DFT results

When trigonal SnGeSi4 (space group P3m1) (+0.8% strain applied along the [0001] axis) is calculated with PET-MAD-S 1.6 (machine-learned potential), the lowest optical-branch frequency at the BZ center (negative for an imaginary mode) is 38.60 cm⁻¹.

When SO2 (space group P212121) is calculated with PET-MAD-S 1.6+D3(BJ) (machine-learned potential), the lowest optical-branch frequency at the BZ center (negative for an imaginary mode) is 47.60 cm⁻¹.

When rhombohedral MgPb4S5 (space group R-3m) is calculated with MACE-MPA-0 (machine-learned potential), the lowest optical-branch frequency at the BZ center (negative for an imaginary mode) is 27.04 cm⁻¹.

When cubic IrRhIn2 (space group Fm-3m) is calculated with PET-MAD-S 1.6 (machine-learned potential), the lowest optical-branch frequency at the BZ center (negative for an imaginary mode) is 120.4 cm⁻¹.